Calculated properties

formula & symmetry & case & method & Ir Mössbauer isomer shift with respect to iridium metal [mm/s] \\
\hline
Nb4Ru4Ir & I4/mmm, #139 & 193Ir Mössbauer spectrum & r²SCAN & 1.59 \\
PdIrTe6 & R-3, #148 & 193Ir Mössbauer spectrum & r2SCAN+rVV10 & -0.60 \\
La8IrSn2 & C2/m, #12 & 193Ir Mössbauer spectrum & r²SCAN & 2.66 \\
CrFe2Ir & I-4m2, #119 & 193Ir Mössbauer spectrum & r²SCAN & 1.16 \\
VIrAl2 & P4/mmm, #123 & 193Ir Mössbauer spectrum & r²SCAN & -0.21 \\
Rb3IrF8 & P63mc & 193Ir Mössbauer spectrum & r²SCAN & -0.90 \\
CaY3Ir & P21/m & 193Ir Mössbauer spectrum & r²SCAN & 2.68 \\
Co2IrGa & F-43m & 193Ir Mössbauer spectrum & r²SCAN & 0.15 \\
Ba6IrAg & P-31c, #163 & 193Ir Mössbauer spectrum & r²SCAN & 3.10 \\
La3IrIn & Cmmm & 193Ir Mössbauer spectrum & r²SCAN & 2.99 \\
La3Ir2Zn9 & Immm, #71 & 193Ir Mössbauer spectrum & r²SCAN & 0.22 \\
BaIrSbO6 & P312, #149 & 193Ir Mössbauer spectrum & r²SCAN & -0.07 \\